r2SCAN predicts that monoclinic MoMgSr$_{2}$O$_{6}$ in C2/m, no. 12 has a cell volume V (Z = 2) of 246.0 Å³ and a volume per atom of 12.30 Å³. PET-MAD-S 1.6 (machine-learned potential) gives rhombohedral Na$_{3}$K$_{3}$AsP$_{2}$H$_{3}$ in R3, no. 146 a cell volume V (hexagonal axes) of 833.0 Å³ and a number of atoms in the cell of 36. PBEsol predicts that trigonal BiMgKI$_{6}$ in P312, no. 149 has a cell volume V (9 atoms) of 386.7 Å³ and a volume per atom of 42.97 Å³. PET-OMat-S+D3(BJ) (machine-learned potential) gives trigonal ordered Hf$_{0.5}$Zr$_{0.5}$S$_{2}$ in P$\bar{3}$m1, no. 164 a cell volume V (24 atoms) of 519.7 Å³.